First-principles data

Mn2TiV3(PO4)6 (R3) was studied in r2SCAN meta-GGA, where its volume equals 12.2 Å³/atom.